Calculations on GaRhRuTi (F-43m, cubic) with DFT (r2SCAN) yield a shear modulus of 122 GPa, a Young's modulus of 312 GPa, a Poisson ratio of 0.27, a density of 9.63 g/cm³, a hydrostatic bulk modulus of 230 GPa and a universal anisotropy index of 0.00.